formula	space group	functional	L*	a* value	CIELAB yellow-blue coordinate b*	C*ab
ZrCoB4	No. 55	DFT (r2SCAN)	72	3	3	5